Computed values

formula	space group	functional	result
BaZrCl₆ (barium zirconium chloride)	#15	r2SCAN+rVV10	volume of the conventional unit cell (Z = 4) 911.4 Å³
BaAgAuF₆ (barium silver gold fluoride)	#5	SevenNet-l3i5 (machine-learned potential)	volume of the conventional unit cell (Z = 2) 336.9 Å³; volume per atom 18.72 Å³
YScIr₃Al intermetallic	#160	r2SCAN meta-GGA	volume of the conventional unit cell (hexagonal axes, 18 atoms) 308.3 Å³
BaIn₂PaBr₈ (barium indium protactinium bromide)	#10	r2SCAN+rVV10	volume of the conventional unit cell 440.4 Å³; number of atoms in the cell 12; volume per atom 36.70 Å³
TaNiAl₆ intermetallic	#5	EAM (force field)	volume of the conventional unit cell (48 atoms) 768.4 Å³
Rb₁₆Li₈InAl₇H₄₈	#12	r2SCANh	volume of the conventional unit cell 2360 Å³; number of atoms in the cell 160
ordered La₂Br₂.₅Cl₀.₅	#12	r2SCAN+rVV10	volume of the conventional unit cell (20 atoms) 616.8 Å³
ScRhAu₂ intermetallic	#123	r2SCAN meta-GGA	volume of the conventional unit cell 66.16 Å³; number of atoms in the cell 4
Sb₄Se₃	#166	optPBE-vdW	volume of the conventional unit cell (hexagonal axes) 625.4 Å³; number of formula units Z 3
B2 RhAl	Pm-3m	DFT (PBE)	volume of the conventional unit cell (Z = 1) 27.06 Å³
Sc₂S₃ (scandium sulfide)	#70	r2SCAN meta-GGA	volume of the conventional unit cell (Z = 16) 1709 Å³
Si₈Te₇S	#2	r2SCAN+D4	volume of the conventional unit cell 834.9 Å³; number of formula units Z 2
Gd₃Ni₆Si₂ (gadolinium nickel silicide)	#229	r2SCAN meta-GGA	volume of the conventional unit cell (44 atoms) 673.2 Å³
KSnO2	P-1	r2SCAN+rVV10	volume of the conventional unit cell 271.4 Å³; number of formula units Z 4; volume per atom 16.96 Å³
MgCu6Ge2	P4/mmm	r2SCAN meta-GGA	volume of the conventional unit cell (Z = 1) 127.1 Å³
TaI4	Cmc21	r2SCAN+rVV10	volume of the conventional unit cell 1455 Å³; number of atoms in the cell 40
Ba₂Sr₂Ti₂Te₃Se₅	#1	r2SCAN meta-GGA	volume of the conventional unit cell (14 atoms) 474.4 Å³
SrC3	C2/m	r2SCAN+rVV10	volume of the conventional unit cell (Z = 8) 499.2 Å³
TiAg₂Zn₄ intermetallic	#65	r2SCAN meta-GGA	volume of the conventional unit cell (14 atoms) 217.6 Å³; volume per atom 15.54 Å³
CsRb₄I₄Cl	#71	r2SCAN+D3(BJ)-ATM	volume of the conventional unit cell 956.6 Å³; number of formula units Z 2; volume per atom 47.83 Å³
ordered Ga₀.₂₅Al₀.₇₅Sb	#8	BEEF-vdW	volume of the conventional unit cell (16 atoms) 489.0 Å³; volume per atom 30.56 Å³
Ca2Cu2O5	Cmcm	r2SCAN meta-GGA	volume of the conventional unit cell (36 atoms) 414.7 Å³; volume per atom 11.52 Å³
Mg₄RhNi intermetallic	#123	HSE06 hybrid DFT	volume of the conventional unit cell (Z = 1) 101.2 Å³
LiCuS (lithium copper sulfide)	#67	r2SCANh	volume of the conventional unit cell (12 atoms) 204.4 Å³